Computed values

Formula & Space group & Case & Method & Volume V calculated within the local density approximation (LDA) [Å^3/atom] & Energy of formation ΔEf (DFT-LDA) [eV per atom] \\
\hline
Re23OsAl24Si24 & No. 38 & compare: mixture & DFT (LDA) & 13.16 & -0.480 \\